Computed values

With HSE06+SOC, we obtain for electron transport in tetragonal SnF4 (tin(IV) fluoride) [I4/mmm] a thermoelectric power (TEP) at room temperature with doping of 1e+18 per cubic centimetre of -420 μV/K, a thermoelectric power (TEP) at room temperature with doping of 1e+19 per cubic centimetre of -228 μV/K and a thermoelectric power (TEP) at room temperature with doping of 1e+20 per cubic centimetre of -76 μV/K.